stannite Cu₂CdSiTe₄ (space group I4̄2m)
functional: r²SCAN+rVV10
specific isochoric heat capacity c_v at T = 298 K: 0.244 kJ/(kg K)

barium magnesium antimonide BaMg₂Sb₂ (space group P3̄m1)
functional: r²SCAN+rVV10
specific isochoric heat capacity c_v at T = 298 K: 0.277 kJ/(kg K)

InCr(BO₃)₂ (space group R3̄)
functional: r²SCAN+U
specific isochoric heat capacity c_v at T = 298 K: 0.535 kJ/(kg K)

barium magnesium manganese telluride BaMgMnTe₃ (space group Cmcm)
functional: r²SCAN+rVV10
specific isochoric heat capacity c_v at T = 298 K: 0.242 kJ/(kg K)

barium lanthanum indium sulfide Ba₂LaInS₅ (space group Cmc2₁)
functional: r²SCAN+rVV10
specific isochoric heat capacity c_v at T = 298 K: 0.306 kJ/(kg K)

NbP2O7 (space group P21)
functional: r2SCAN
specific isochoric heat capacity c_v at T = 298 K: 0.589 kJ/(kg K)

cesium cobalt bromide Cs₃CoBr₅ (space group I4/mcm)
functional: r²SCAN+U+rVV10
specific isochoric heat capacity c_v at T = 298 K: 0.256 kJ/(kg K)

Mg₃(AsO₄)₂ (space group P2₁/c)
functional: r2SCAN
specific isochoric heat capacity c_v at T = 298 K: 0.652 kJ/(kg K)

lithium vanadium chloride LiVCl₄ (space group P1̄)
functional: r²SCAN+U+rVV10
specific isochoric heat capacity c_v at T = 298 K: 0.681 kJ/(kg K)

Cs₂CeBr₄Cl₂ (space group C2/m)
functional: r²SCAN+rVV10
specific isochoric heat capacity c_v at T = 298 K: 0.275 kJ/(kg K)

gold tantalum telluride Au₃TaTe₄ (space group P4̄3m)
functional: r²SCAN+rVV10
specific isochoric heat capacity c_v at T = 298 K: 0.151 kJ/(kg K)

β-MgMoO₄
functional: r2SCAN
specific isochoric heat capacity c_v at T = 298 K: 0.593 kJ/(kg K)

gallium vanadium molybdenum oxide Ga₂VMoO₆ (space group C2/c)
functional: r²SCAN+U
specific isochoric heat capacity c_v at T = 298 K: 0.484 kJ/(kg K)

Li7NbO6 (space group R3)
functional: r2SCAN
specific isochoric heat capacity c_v at T = 298 K: 1.05 kJ/(kg K)

HgIn₄P₄S (space group R3m)
functional: r²SCAN+rVV10
specific isochoric heat capacity c_v at T = 298 K: 0.278 kJ/(kg K)

NaNiIO₆ (space group P312)
functional: r2SCAN
specific isochoric heat capacity c_v at T = 298 K: 0.524 kJ/(kg K)

strontium yttrium silver telluride SrYAgTe₃ (space group P2₁/m)
functional: r²SCAN+rVV10
specific isochoric heat capacity c_v at T = 298 K: 0.219 kJ/(kg K)

thallium vanadium sulfide TlV₅S₈ (space group Cm)
functional: r2SCAN
specific isochoric heat capacity c_v at T = 298 K: 0.435 kJ/(kg K)

calcium copper fluoride CaCuF₅ (space group C2/c)
functional: r2SCAN
specific isochoric heat capacity c_v at T = 298 K: 0.739 kJ/(kg K)

Hf₂ZrNi₄Bi₄ intermetallic (space group I4̄2m)
functional: r2SCAN
specific isochoric heat capacity c_v at T = 298 K: 0.172 kJ/(kg K)

NiSnSbO6 (space group C2/c)
functional: r²SCAN+U
specific isochoric heat capacity c_v at T = 298 K: 0.429 kJ/(kg K)

HfAuAl intermetallic (space group F4̄3m)
functional: r2SCAN
specific isochoric heat capacity c_v at T = 298 K: 0.174 kJ/(kg K)

WOCl₄ (space group I4)
functional: r²SCAN+rVV10
specific isochoric heat capacity c_v at T = 298 K: 0.380 kJ/(kg K)

Li(NH₃)B₃H₈ (space group Cc)
functional: r²SCAN+rVV10
specific isochoric heat capacity c_v at T = 298 K: 2.41 kJ/(kg K)

NaNi(SO4)F (space group C2/c)
functional: r²SCAN+U
specific isochoric heat capacity c_v at T = 298 K: 0.712 kJ/(kg K)

rubidium copper manganese telluride RbCuMnTe₂ (space group I4̄m2)
functional: r²SCAN+rVV10
specific isochoric heat capacity c_v at T = 298 K: 0.265 kJ/(kg K)

HfH2Te (space group R3m)
functional: r2SCAN
specific isochoric heat capacity c_v at T = 298 K: 0.198 kJ/(kg K)

magnesium zinc chromium nitride MgZn₂CrN₄ (space group Pmn2₁)
functional: r2SCAN
specific isochoric heat capacity c_v at T = 298 K: 0.547 kJ/(kg K)

Pr₃Si₂O₇Cl₃ (space group P2₁)
functional: r2SCAN
specific isochoric heat capacity c_v at T = 298 K: 0.408 kJ/(kg K)

cesium calcium thorium telluride Cs₂CaThTe₄ (space group P2/m)
functional: r²SCAN+rVV10
specific isochoric heat capacity c_v at T = 298 K: 0.187 kJ/(kg K)

Sr₃O₂(SO₄) (space group Cmc2₁)
functional: r2SCAN
specific isochoric heat capacity c_v at T = 298 K: 0.479 kJ/(kg K)

La₄FeOS₆ (space group Cm)
functional: r2SCAN
specific isochoric heat capacity c_v at T = 298 K: 0.336 kJ/(kg K)